Computed values

Calculations on TaTi₂SiC₄ in P3m1 with WC yield a unit-cell volume (Z = 1) of 101.2 Å³.